Q: What does r2SCAN+U+rVV10 give for a (0001)-oriented surface of TiGeO3 in #148?
A: The surface energy is 0.1 J/m2.

Q: What does DFT-r2SCAN give for Tb3Cu4Si4 in Immm?
A: The plasma frequency is 3.15 eV, the rms Fermi velocity is 5.67 ×10⁵ m/s, the resistivity times mean free path is 30.0 ×10⁻¹⁶ Ω m², the lowest plasma frequency is 2.46 eV, the highest plasma frequency is 3.86 eV and the resistivity times mean free path along best axis is 21.8 ×10⁻¹⁶ Ω m².